Computed values

- SrCu3Ru4O12 (Im-3): vdW-DF-C09 (remark: doubtful) cell volume V 408.7 Å³, number of atoms in the cell 40
- cubic sodium tetrahydrogallate (No. 216): r2SCAN+D4 cell volume V 316.5 Å³, number of atoms in the cell 24
- Fe5Zn (Cmmm): PBEsol cell volume V 135.1 Å³, number of formula units Z 2, volume per atom 11.26 Å³
- trigonal CuRh5 (No. 164): optPBE-vdW cell volume V 83.58 Å³, number of atoms in the cell 6, volume per atom 13.93 Å³
- trigonal HgCd3Mg2Se6 (No. 156): LDA cell volume V (Z = 1) 325.2 Å³, volume per atom 27.10 Å³
- trigonal ScGe2SbTe5 (No. 156): r2SCAN+rVV10 cell volume V (9 atoms) 261.7 Å³
- tetragonal Ga2Ni5Sb (No. 139): SevenNet-0 (machine-learned potential) cell volume V (16 atoms) 204.0 Å³, volume per atom 12.75 Å³
- GaAlTe3 (Cc): PBEsol cell volume V (20 atoms) 614.2 Å³
- monoclinic titanium(IV) nitride (No. 12): r²SCAN cell volume V 148.7 Å³, number of atoms in the cell 14
- rhombohedral Zn2CdMg2Te5 (No. 160): r²SCAN cell volume V (hexagonal axes) 958.4 Å³, number of formula units Z 3, volume per atom 31.95 Å³
- AuAlAsBr (R3m): PBE cell volume V (hexagonal axes) 322.5 Å³, number of atoms in the cell 12
- orthorhombic Ga8Au3Y3 (No. 71): r²SCAN cell volume V (Z = 2) 523.0 Å³
- trigonal W2ZrTa3C3 (No. 156): HSE06 cell volume V 122.7 Å³, number of formula units Z 1
- rhombohedral In2NAs (No. 160): PET-MAD-S 1.6 (machine-learned potential) cell volume V (hexagonal axes, 12 atoms) 257.3 Å³
- tetragonal Li6O2ClBr (No. 123): PBEsol+D3(BJ) cell volume V 113.9 Å³, number of atoms in the cell 10, volume per atom 11.39 Å³
- triclinic C12H14N2O2S2 (No. 2): r2SCAN+rVV10 cell volume V 618.9 Å³, number of atoms in the cell 64
- monoclinic Rb4HClBr2 (No. 10): r²SCAN cell volume V (8 atoms) 296.7 Å³
- monoclinic Cu3FeCsAs2 (No. 11): r2SCAN+rVV10 cell volume V (14 atoms) 269.4 Å³
- trigonal Zn6HgCdSe8 (No. 156): r²SCAN cell volume V 387.9 Å³, number of atoms in the cell 16
- orthorhombic InCd2O (No. 63): MACE-MPA-0 (machine-learned potential) cell volume V 320.1 Å³, number of formula units Z 4
- anatase hafnia: r2SCAN+D3(BJ) cell volume V (12 atoms) 167.2 Å³
- triclinic Nb2Ta4C2N (No. 1): MACE-MPA-0 (machine-learned potential) cell volume V (Z = 1) 125.1 Å³
- tetragonal In5AgLa (No. 123): HISS+SOC cell volume V (Z = 1) 179.9 Å³
- orthorhombic Y4Sb3Se (No. 65): r2SCAN+rVV10 cell volume V (16 atoms) 450.1 Å³, volume per atom 28.13 Å³